NbSc₂ (space group #12) | DFT (r2SCAN) | absorptive part of the interband relative permittivity at 0.5 eV: 53 | absorptive part of the interband relative permittivity at 0.75 eV: 41 | absorptive part of the interband relative permittivity at 1 eV: 38 | absorptive part of the interband relative permittivity at 1.25 eV: 34 | absorptive part of the interband relative permittivity at 1.5 eV: 33 | absorptive part of the interband relative permittivity at 2 eV: 29
PuNa₂Cs₃Cl₉ (space group #164) | r2SCAN+U | cesium 5p occupation number per atom: 6.0 | Cs 5p-band center vs. VBM (occupied states): -6.60 eV | plutonium 6d occupation number per atom: 2.3 | plutonium 5f occupation number per atom: 4.8 | Pu 5f-band center vs. VBM (occupied states): -2.55 eV | chlorine 3p occupation number per atom: 5.6
wolframite-type TaScO₄ (space group #13) | DFT (r2SCAN) | incompressibility: 190 GPa
ZnMn₂(PO₄)₂·H₂O (space group #14) | hybrid DFT (HSE06) | computed band gap: 4.8 eV
Rb₂Mn(SO₄)₂·6H₂O (space group #14) | r2SCAN+U | sulfur 3p occupation number per atom: 1.2 | S 3p-band center vs. VBM (occupied states): -6.99 eV | oxygen 2p occupation number per atom: 5.0 | O 2p-band center vs. VBM (occupied states): -4.37 eV
V₃ScK₂F₁₂ (space group #166) | hybrid DFT (HSE06) | computed energy gap for one spin direction: 8.61 eV
PuAgTlTe₃ (space group #63) | r2SCAN+rVV10 | distance between the nearest silver and tellurium atoms: 2.76 Å | distance between the nearest plutonium and tellurium atoms: 3.08 Å | distance between the nearest thallium and tellurium atoms: 3.48 Å
Ba2Fe5Ge4 (space group P-1) | DFT (r2SCAN) | average QTAIM atomic volume of Ba: 28.1 Å^3 | average QTAIM atomic volume of Fe: 13.9 Å^3 | average QTAIM atomic volume of Ge: 25.3 Å^3